[r2SCAN] Y₂AuZn (#6): energy above hull (E_hull) = 20 meV/atom, crystal binding energy relative to isolated atoms = 3.94 eV atom⁻¹, DOS at EF = 0.68 per eV per atom, bare electronic specific heat coefficient γ = 6.44 mJ/(mol K²), mass density = 7.77 g cm⁻³, formation energy with SOC = -0.678 eV atom⁻¹
[r2SCAN] RhPt9Al2 (P4/mmm): energy above hull (E_hull) = 31 meV/atom, crystal binding energy relative to isolated atoms = 5.78 eV atom⁻¹, DOS at EF = 0.94 per eV per atom, bare electronic specific heat coefficient γ = 26.5 mJ/(mol K²), mass density = 17.83 g cm⁻³, formation energy with SOC = -0.451 eV atom⁻¹
[r2SCAN] ScRhZn₂ (#139): energy above hull (E_hull) = 58 meV/atom, crystal binding energy relative to isolated atoms = 3.72 eV atom⁻¹, DOS at EF = 0.30 per eV per atom, bare electronic specific heat coefficient γ = 2.84 mJ/(mol K²), mass density = 7.63 g cm⁻³
[r2SCAN] Y₃Pd₃Al₂ (#193): energy above hull (E_hull) = 92 meV/atom, crystal binding energy relative to isolated atoms = 4.81 eV atom⁻¹, DOS at EF = 0.58 per eV per atom, bare electronic specific heat coefficient γ = 10.88 mJ/(mol K²), mass density = 6.54 g cm⁻³
[r²SCAN+rVV10] CsPtNpS₃ (#63): energy above hull (E_hull) = 84 meV/atom, crystal binding energy relative to isolated atoms = 4.90 eV atom⁻¹, DOS at EF = 0.31 per eV per atom, bare electronic specific heat coefficient γ = 4.32 mJ/(mol K²), mass density = 7.15 g cm⁻³, formation energy with SOC = -1.376 eV atom⁻¹
[r2SCAN] Zr5CP3 (P63/mcm): energy above hull (E_hull) = 81 meV/atom, crystal binding energy relative to isolated atoms = 6.40 eV atom⁻¹, DOS at EF = 0.54 per eV per atom, bare electronic specific heat coefficient γ = 11.43 mJ/(mol K²), mass density = 6.34 g cm⁻³
[r2SCAN] La₅Pd₂Bi (#140): energy above hull (E_hull) = 42 meV/atom, crystal binding energy relative to isolated atoms = 4.50 eV atom⁻¹, DOS at EF = 0.92 per eV per atom, bare electronic specific heat coefficient γ = 17.28 mJ/(mol K²), mass density = 7.60 g cm⁻³, formation energy with SOC = -0.724 eV atom⁻¹
[r2SCAN] Zr₆InBi₂ (#189): energy above hull (E_hull) = 13 meV/atom, crystal binding energy relative to isolated atoms = 4.95 eV atom⁻¹, DOS at EF = 0.34 per eV per atom, bare electronic specific heat coefficient γ = 7.29 mJ/(mol K²), mass density = 8.40 g cm⁻³, formation energy with SOC = -0.367 eV atom⁻¹
[r2SCAN] YZr2N3 (I4/mmm): energy above hull (E_hull) = 46 meV/atom, crystal binding energy relative to isolated atoms = 6.90 eV atom⁻¹, DOS at EF = 0.25 per eV per atom, bare electronic specific heat coefficient γ = 3.54 mJ/(mol K²), mass density = 6.77 g cm⁻³
[r²SCAN+rVV10] AlThI (P-3m1): energy above hull (E_hull) = 0.0 meV/atom, crystal binding energy relative to isolated atoms = 4.77 eV atom⁻¹, DOS at EF = 0.38 per eV per atom, bare electronic specific heat coefficient γ = 2.73 mJ/(mol K²), mass density = 6.83 g cm⁻³, formation energy with SOC = -0.917 eV atom⁻¹
[r2SCAN] Y₂ScPtAu₂In₃ (#38): energy above hull (E_hull) = 9 meV/atom, crystal binding energy relative to isolated atoms = 4.47 eV atom⁻¹, DOS at EF = 0.44 per eV per atom, bare electronic specific heat coefficient γ = 9.27 mJ/(mol K²), mass density = 9.85 g cm⁻³, formation energy with SOC = -0.932 eV atom⁻¹
[r2SCAN] Y₃Ni₈Zn (#160): energy above hull (E_hull) = 22 meV/atom, crystal binding energy relative to isolated atoms = 4.61 eV atom⁻¹, DOS at EF = 0.62 per eV per atom, bare electronic specific heat coefficient γ = 17.5 mJ/(mol K²), mass density = 7.78 g cm⁻³
[r2SCAN] K₂Tl(CO₃)₂ (#12): energy above hull (E_hull) = 54 meV/atom, crystal binding energy relative to isolated atoms = 4.84 eV atom⁻¹, DOS at EF = 0.09 per eV per atom, bare electronic specific heat coefficient γ = 2.2 mJ/(mol K²), mass density = 4.16 g cm⁻³, formation energy with SOC = -1.544 eV atom⁻¹
[r²SCAN+rVV10] La4SnAsS2 (P2/m): energy above hull (E_hull) = 55 meV/atom, crystal binding energy relative to isolated atoms = 5.59 eV atom⁻¹, DOS at EF = 0.34 per eV per atom, bare electronic specific heat coefficient γ = 6.48 mJ/(mol K²), mass density = 5.84 g cm⁻³, formation energy with SOC = -1.890 eV atom⁻¹
[r2SCAN] Sc2Ga3 (Fdd2): energy above hull (E_hull) = 19 meV/atom, crystal binding energy relative to isolated atoms = 3.96 eV atom⁻¹, DOS at EF = 0.65 per eV per atom, bare electronic specific heat coefficient γ = 7.60 mJ/(mol K²), mass density = 5.43 g cm⁻³
[r²SCAN+U] hexavanadium tridecaoxide (V6O13) (#12): energy above hull (E_hull) = 0.0 meV/atom, DOS at EF = 0.10 per eV per atom, bare electronic specific heat coefficient γ = 4.6 mJ/(mol K²), mass density = 3.92 g cm⁻³ [observed: density = 3.9 g/cm³ (monoclinic)]
[r2SCAN] Cu₃O₂ (#166): energy above hull (E_hull) = 129 meV/atom, crystal binding energy relative to isolated atoms = 3.96 eV atom⁻¹, DOS at EF = 0.19 per eV per atom, bare electronic specific heat coefficient γ = 2.25 mJ/(mol K²), mass density = 5.89 g cm⁻³
[r2SCAN] Nb₂Ru₅Ge (#55): energy above hull (E_hull) = 0.0 meV/atom, crystal binding energy relative to isolated atoms = 6.38 eV atom⁻¹, DOS at EF = 0.65 per eV per atom, bare electronic specific heat coefficient γ = 12.32 mJ/(mol K²), mass density = 10.92 g cm⁻³
[r2SCAN] TiFeIr2 (P4/mmm): energy above hull (E_hull) = 11 meV/atom, crystal binding energy relative to isolated atoms = 6.54 eV atom⁻¹, DOS at EF = 0.69 per eV per atom, bare electronic specific heat coefficient γ = 6.48 mJ/(mol K²), mass density = 14.53 g cm⁻³, formation energy with SOC = -0.632 eV atom⁻¹
[r2SCAN] Rh3Pt3Zn2 (Pmmm): energy above hull (E_hull) = 59 meV/atom, crystal binding energy relative to isolated atoms = 4.81 eV atom⁻¹, DOS at EF = 0.70 per eV per atom, bare electronic specific heat coefficient γ = 13.20 mJ/(mol K²), mass density = 14.96 g cm⁻³, formation energy with SOC = -0.264 eV atom⁻¹
[r²SCAN+rVV10] Tl₂AgCu₂Br₆ (#12): energy above hull (E_hull) = 63 meV/atom, crystal binding energy relative to isolated atoms = 2.83 eV atom⁻¹, DOS at EF = 0.28 per eV per atom, bare electronic specific heat coefficient γ = 7.3 mJ/(mol K²), mass density = 5.91 g cm⁻³, formation energy with SOC = -0.521 eV atom⁻¹
[r2SCAN] CeIr₂Si (#141): energy above hull (E_hull) = 0.0 meV/atom, crystal binding energy relative to isolated atoms = 6.81 eV atom⁻¹, DOS at EF = 0.71 per eV per atom, bare electronic specific heat coefficient γ = 6.72 mJ/(mol K²), mass density = 12.49 g cm⁻³, formation energy with SOC = -1.071 eV atom⁻¹
[r2SCAN] Sc₂WC₂ (#15): energy above hull (E_hull) = 0.0 meV/atom, crystal binding energy relative to isolated atoms = 6.82 eV atom⁻¹, DOS at EF = 0.39 per eV per atom, bare electronic specific heat coefficient γ = 4.65 mJ/(mol K²), mass density = 7.07 g cm⁻³, formation energy with SOC = -0.564 eV atom⁻¹
[r2SCAN] V₆MoIr (#38): energy above hull (E_hull) = 4 meV/atom, crystal binding energy relative to isolated atoms = 5.42 eV atom⁻¹, DOS at EF = 0.77 per eV per atom, bare electronic specific heat coefficient γ = 14.48 mJ/(mol K²), mass density = 9.14 g cm⁻³, formation energy with SOC = -0.329 eV atom⁻¹
[r²SCAN+rVV10] K₂SnBi₂ (#12): energy above hull (E_hull) = 21 meV/atom, crystal binding energy relative to isolated atoms = 2.46 eV atom⁻¹, DOS at EF = 0.05 per eV per atom, bare electronic specific heat coefficient γ = 0.55 mJ/(mol K²), mass density = 5.56 g cm⁻³, formation energy with SOC = -0.376 eV atom⁻¹
[r2SCAN] HfZr3O (Pm-3m): energy above hull (E_hull) = 38 meV/atom, crystal binding energy relative to isolated atoms = 6.44 eV atom⁻¹, DOS at EF = 0.68 per eV per atom, bare electronic specific heat coefficient γ = 8.05 mJ/(mol K²), mass density = 8.34 g cm⁻³, formation energy with SOC = -1.183 eV atom⁻¹
[r2SCAN] BaZr₂F₁₁ (#72): energy above hull (E_hull) = 106 meV/atom, crystal binding energy relative to isolated atoms = 5.38 eV atom⁻¹, DOS at EF = 0.75 per eV per atom, bare electronic specific heat coefficient γ = 24.8 mJ/(mol K²), mass density = 3.50 g cm⁻³
[r2SCAN] LaPtAu₂ (#15): energy above hull (E_hull) = 22 meV/atom, crystal binding energy relative to isolated atoms = 4.97 eV atom⁻¹, DOS at EF = 0.33 per eV per atom, bare electronic specific heat coefficient γ = 3.12 mJ/(mol K²), mass density = 13.95 g cm⁻³, formation energy with SOC = -0.837 eV atom⁻¹
[r2SCAN] PuFe2AsN (Cmcm): energy above hull (E_hull) = 5 meV/atom, crystal binding energy relative to isolated atoms = 4.76 eV atom⁻¹, DOS at EF = 0.74 per eV per atom, bare electronic specific heat coefficient γ = 8.75 mJ/(mol K²), mass density = 10.24 g cm⁻³, formation energy with SOC = -0.712 eV atom⁻¹
[r2SCAN] gamma-brass Rh₂Zn₁₁: energy above hull (E_hull) = 0.0 meV/atom, crystal binding energy relative to isolated atoms = 2.36 eV atom⁻¹, DOS at EF = 0.28 per eV per atom, bare electronic specific heat coefficient γ = 8.6 mJ/(mol K²), mass density = 8.47 g cm⁻³
[r2SCAN] Ta₂NbRh₃ (#123): energy above hull (E_hull) = 28 meV/atom, crystal binding energy relative to isolated atoms = 6.93 eV atom⁻¹, DOS at EF = 0.73 per eV per atom, bare electronic specific heat coefficient γ = 10.26 mJ/(mol K²), mass density = 13.53 g cm⁻³, formation energy with SOC = -0.488 eV atom⁻¹
[r2SCAN] V₂Mo₂Al (#12): energy above hull (E_hull) = 85 meV/atom, crystal binding energy relative to isolated atoms = 5.00 eV atom⁻¹, DOS at EF = 0.95 per eV per atom, bare electronic specific heat coefficient γ = 11.15 mJ/(mol K²), mass density = 7.33 g cm⁻³